Simulation summary

hybrid DFT (HSE06) run on trigonal Mg2 Pb1 S4 Zn1 (P3m1, No. 156) finished: effective mass of electrons = 0.73 mₑ
DFT (LDA) run on rhombohedral Al1 I6 K2 Tl1 (R3, No. 146) finished: effective mass of electrons = 0.52 mₑ
r²SCAN+rVV10 run on triclinic C24H26N2O14Zn2 (P-1, No. 2) finished: effective mass of electrons = 30.00 mₑ
TASK run on Ga4Se3S (P63mc) finished: effective mass of electrons = 0.47 mₑ